Computed values

* ordered Mg$_{0.75}$Hg$_{0.25}$Te (space group P$\bar{4}$3m, no. 215): PBEsol lowest optical-branch frequency at the BZ center (negative for an imaginary mode) 30.73 cm⁻¹, mean coefficient of linear thermal expansion at T = 300 K 3.701 ppm/°C, thermodynamic Grüneisen parameter γ$_{th}$ at 300 K 0.357, C$_p$(300 K) 47.52 J/(mol K), standard entropy at 298.15 K 85.02 J/(mol K)
* ScSn$_2$TaO$_6$ (space group Amm2, no. 38): PBEsol lowest optical-branch frequency at the BZ center (negative for an imaginary mode) 62.77 cm⁻¹, mean high-frequency relative permittivity 6.217, mean coefficient of linear thermal expansion at T = 300 K 3.991 ppm/°C, thermodynamic Grüneisen parameter γ$_{th}$ at 300 K 0.529, C$_p$(300 K) 203.8 J/(mol K), standard entropy at 298.15 K 245.2 J/(mol K)
* Y$_3$Al (space group Pm$\bar{3}$m, no. 221): PET-OMAD-S (machine-learned potential) lowest optical-branch frequency at the BZ center (negative for an imaginary mode) 118.9 cm⁻¹, mean coefficient of linear thermal expansion at T = 300 K 14.12 ppm/°C, thermodynamic Grüneisen parameter γ$_{th}$ at 300 K 1.357, C$_p$(300 K) 97.60 J/(mol K), standard entropy at 298.15 K 152.20 J/(mol K)
* Ti2TaSb (space group P4/mmm): r2SCAN lowest optical-branch frequency at the BZ center (negative for an imaginary mode) 125.2 cm⁻¹, mean coefficient of linear thermal expansion at T = 300 K 8.374 ppm/°C, CTE perpendicular to c at 300 K 8.650 ppm/°C, CTE ∥ c at 300 K 7.823 ppm/°C, thermodynamic Grüneisen parameter γ$_{th}$ at 300 K 1.667, C$_p$(300 K) 96.48 J/(mol K)
* Ga3P2As (space group Imm2): PET-OMAD-S (machine-learned potential) lowest optical-branch frequency at the BZ center (negative for an imaginary mode) 80.26 cm⁻¹, mean coefficient of linear thermal expansion at T = 300 K 4.828 ppm/°C, thermodynamic Grüneisen parameter γ$_{th}$ at 300 K 0.592, C$_p$(300 K) 134.82 J/(mol K), standard entropy at 298.15 K 175.14 J/(mol K)
* In$_2$Ga$_2$AlAs$_5$ (space group I$\bar{4}$m2, no. 119): PET-OMAD-S (machine-learned potential) lowest optical-branch frequency at the BZ center (negative for an imaginary mode) 43.78 cm⁻¹, mean coefficient of linear thermal expansion at T = 300 K 3.976 ppm/°C, thermodynamic Grüneisen parameter γ$_{th}$ at 300 K 0.458, C$_p$(300 K) 233.7 J/(mol K), standard entropy at 298.15 K 361.4 J/(mol K)
* MgYPt$_2$ (space group Fm$\bar{3}$m, no. 225): PBEsol lowest optical-branch frequency at the BZ center (negative for an imaginary mode) 70.96 cm⁻¹, mean coefficient of linear thermal expansion at T = 300 K 13.76 ppm/°C, thermodynamic Grüneisen parameter γ$_{th}$ at 300 K 2.281, C$_p$(300 K) 99.64 J/(mol K), standard entropy at 298.15 K 171.44 J/(mol K)
* stishovite (SiO2) (space group P42/mnm): r2SCAN lowest optical-branch frequency at the BZ center (negative for an imaginary mode) 233.7 cm⁻¹, mean coefficient of linear thermal expansion at T = 300 K 3.888 ppm/°C, CTE perpendicular to c at 300 K 5.014 ppm/°C, CTE ∥ c at 300 K 1.635 ppm/°C, thermodynamic Grüneisen parameter γ$_{th}$ at 300 K 1.225, C$_p$(300 K) 41.10 J/(mol K); vs experimental value: linear thermal expansion coefficient = 8 10⁻⁶/K (stishovite, along a, 291 to 773 K), linear thermal expansion coefficient = 4.1 10⁻⁶/K (stishovite, along c, 298 to 673 K), Grüneisen parameter = 1.2 (stishovite), heat capacity = 42.3 J/(mol K) (stishovite)
* GaAl$_5$P$_6$ (space group Pmm2, no. 25): r2SCAN lowest optical-branch frequency at the BZ center (negative for an imaginary mode) 92.76 cm⁻¹, mean coefficient of linear thermal expansion at T = 300 K 3.381 ppm/°C, thermodynamic Grüneisen parameter γ$_{th}$ at 300 K 0.549, C$_p$(300 K) 248.0 J/(mol K), standard entropy at 298.15 K 256.6 J/(mol K)
* TiAgAl (space group P63/mmc): PBEsol lowest optical-branch frequency at the BZ center (negative for an imaginary mode) 84.28 cm⁻¹, mean coefficient of linear thermal expansion at T = 300 K 12.05 ppm/°C, thermodynamic Grüneisen parameter γ$_{th}$ at 300 K 1.792, C$_p$(300 K) 72.54 J/(mol K), standard entropy at 298.15 K 96.33 J/(mol K)
* NbNiCuAl (space group F$\bar{4}$3m, no. 216): r2SCAN lowest optical-branch frequency at the BZ center (negative for an imaginary mode) 140.0 cm⁻¹, mean coefficient of linear thermal expansion at T = 300 K 9.977 ppm/°C, thermodynamic Grüneisen parameter γ$_{th}$ at 300 K 1.892, C$_p$(300 K) 95.64 J/(mol K), standard entropy at 298.15 K 131.20 J/(mol K)
* ordered InP$_{0.25}$As$_{0.75}$ (space group I$\bar{4}$2m, no. 121): PET-OMAD-S (machine-learned potential) lowest optical-branch frequency at the BZ center (negative for an imaginary mode) 52.89 cm⁻¹, mean coefficient of linear thermal expansion at T = 300 K 5.027 ppm/°C, thermodynamic Grüneisen parameter γ$_{th}$ at 300 K 0.589, C$_p$(300 K) 47.16 J/(mol K), standard entropy at 298.15 K 75.30 J/(mol K)